DFT results

When BaYPd8B2 [P6/mmm] is calculated with DFT-r2SCAN, the bulk modulus is 130 GPa.